Computed values

Within r2SCAN+rVV10, Cd$_2$CaSe$_2$S [Cmc2$_1$] is found to have a conventional cell volume (Z = 4) of 700.6 Å³ and a volume per atom of 29.19 Å³.